DFT results

## Rb2CdP2Se6 in P21/c
r2SCAN+rVV10 results
volume of the conventional unit cell (Z = 2): 639.3 Å³

## LiO3 (lithium ozonide) in Imm2
SCAN+rVV10 results
volume of the conventional unit cell (8 atoms): 72.31 Å³
volume per atom: 9.039 Å³

## SrO4Cl2 in Ccce
r2SCAN+D3(BJ) results
volume of the conventional unit cell (28 atoms): 434.0 Å³

## BaSrTi2O6 (BST50) in Amm2
DFT-PBEsol results
volume of the conventional unit cell: 246.0 Å³
number of atoms in the cell: 20

## Li2ZrP2 in P-3m1
DFT-PBEsol results
volume of the conventional unit cell: 82.58 Å³
number of formula units Z: 1

## CsNiSb3 in P63/mmc
r2SCAN+rVV10 results
volume of the conventional unit cell (10 atoms): 321.9 Å³
volume per atom: 32.19 Å³

## Sr9P5N12 in P-1
DFT-HSE06 results
volume of the conventional unit cell: 814.8 Å³
number of atoms in the cell: 52

## TiPdTe4 in Cm
rev-vdW-DF2 results
volume of the conventional unit cell (Z = 2): 311.6 Å³

## wurtzite cadmium selenide
optB88-vdW results
volume of the conventional unit cell (4 atoms): 116.4 Å³

## AlGa3Te2Se2 in P3m1
PET-OMat-S+D3(BJ) (machine-learned potential) results
volume of the conventional unit cell: 217.2 Å³
number of formula units Z: 1

## Au4Sc4TeSe7 in Pm
DFT-PBEsol results
volume of the conventional unit cell: 408.8 Å³
number of formula units Z: 1

## ZrTa3S8 in Pmma
vdW-DF-cx results
volume of the conventional unit cell (Z = 2): 463.9 Å³
volume per atom: 19.33 Å³

## fcc strontium
SevenNet-0 (machine-learned potential) results
volume of the conventional unit cell (4 atoms): 219.5 Å³
volume per atom: 54.88 Å³

## Ti6In2C in P4/mmm
DFT-PBEsol results
volume of the conventional unit cell (9 atoms): 143.5 Å³

## V3Mo2B6 in Cmmm
DFT-r2SCAN results
volume of the conventional unit cell: 201.3 Å³
number of atoms in the cell: 22

## RuPtPdNi in Pmmm
vdW-DF-cx results
volume of the conventional unit cell (4 atoms): 54.11 Å³

## LiCu3Tc2O6 in P-1
r2SCAN+rVV10 results
volume of the conventional unit cell (Z = 1): 129.6 Å³

## ordered CdTe0.5S0.5 in Pmc21
r2SCAN+rVV10 results
volume of the conventional unit cell: 236.1 Å³
number of atoms in the cell: 8

## Pt2Ga in P63/mmc
DFT-r2SCAN results
volume of the conventional unit cell (6 atoms): 90.06 Å³

## LiAlS2O8 in C2/m
SevenNet-0+D3(BJ) (machine-learned potential) results
volume of the conventional unit cell (24 atoms): 251.0 Å³

## SrYZn2 in P4/mmm
DFT-r2SCAN results
volume of the conventional unit cell (4 atoms): 101.2 Å³

## Sn2Mo3O8 in P3m1
r2SCAN+rVV10 results
volume of the conventional unit cell: 193.8 Å³
number of formula units Z: 1

## CsVMo2O8 in P-3m1
PET-OMat-S (machine-learned potential) results
volume of the conventional unit cell: 241.3 Å³
number of formula units Z: 1

## defect chalcopyrite cadmium indium telluride
BLYP results
volume of the conventional unit cell: 571.6 Å³
number of formula units Z: 2